Compound & Theory & Largest free sphere diameter [Å] \\
\hline
ATS-BPO$_4$ with incorporated Si and an H⁺ counterion & r²SCAN-D4 geometry with tabulated atomic radii & 5.1 \\